| formula | symmetry | system | functional | result |
|---|---|---|---|---|
| triclinic Cl₉InLiNb₃ | P-1 | (100) face, Li-terminated, with In beneath, from the bulk band edges | HSE06 | surface electron affinity 3.74 eV |
| orthorhombic BaIn₂Pt | Cmcm | - | PBEsol with spin–orbit coupling | resistivity rise at 300 K 0.34 % per K; resistivity at 77 K 6.4 μΩ cm; resistivity of 8nm wire along best of three axes at 300 K 53 μΩ cm; current weighted mean free path at 300 K 7.8 nm; Drude lifetime at 300 K 12 fs; electronic thermal conductivity by Wiedemann Franz at 300 K 25 W/(m K) |